Computed values

We ran r²SCAN+rVV10 on C14H13N5OZn (space group P-1) and found that its elastic modulus c45 is -0.7 GPa, its elastic modulus c46 is -1.6 GPa and its elastic modulus c56 is -0.1 GPa.
When CaZnGe (space group P63/mmc) is calculated with DFT (r2SCAN), the mean atoms-in-molecules (AIM) charge on Ca is 1.42 e, the mean atoms-in-molecules (AIM) charge on Zn is -0.19 e and the mean atoms-in-molecules (AIM) charge on Ge is -1.23 e.
We ran DFT (r2SCAN) on Ba2Pt6SnSi (space group C2/m) and found that its unscreened free-carrier plasma energy ħω_p is 3.29 eV, its lowest unscreened intraband plasma energy over electric-field directions is 2.80 eV, its lowest plasmon excitation energy is 11.57 eV, its solar absorptance of an opaque sample is 45 %, its visible light transmittance of a 10 nm film is 24 % and its hyperbolic bandwidth is 0.00 eV.
We ran hybrid DFT (HSE06) on CaMgGeCl6 (space group P42nm) and found that its calculated lowest direct bandgap is 4.78 eV and its calculated band gap including spin-orbit coupling is 4.70 eV.